DFT results

## TlBe2(BO3)F2 (space group R32)
DFT-r2SCAN results
heat capacity Cv at 50 K: 39.6 J/(mol K)
heat capacity Cv at 100 K: 66.6 J/(mol K)
heat capacity Cv at 200 K: 108.9 J/(mol K)
heat capacity Cv at 298 K: 140.4 J/(mol K)
heat capacity Cv at 600 K: 190.8 J/(mol K)
heat capacity Cv at 1000 K: 210.6 J/(mol K)

## BaAl4 (space group I4/mmm), temperature: 1150, phases: both
DFT-r2SCAN results
ΔH_fus at 1150 K (AIMD): 113.0 kJ/mol
AIMD relative volume change from crystal to melt at 1150 K: 10.7 %
density in the molten state at 1150 K (DFT-MD): 2.94 g/cc
mean atomic diffusivity D in the liquid phase (AIMD, 1150 K): 2.0 10⁻⁵ cm²/s
electronic density of states at the Fermi level of the liquid at 1150 K from ab initio molecular dynamics: 0.48 per eV and atom
DFT-MD volume of the crystalline solid at 1150 K: 25.00 Å³ per atom